First-principles data

| Formula | Symmetry | Theory | Valence-band separation Ev1 − Ev2 [eV] |
|---|---|---|---|
| AgAsS2 | Cc | r2SCAN | 0.09 |
| Fr2Zn3F8 | C2/m | r2SCAN | 0.25 |
| zinc-blende BeSe | F-43m | r2SCAN | 0.00 |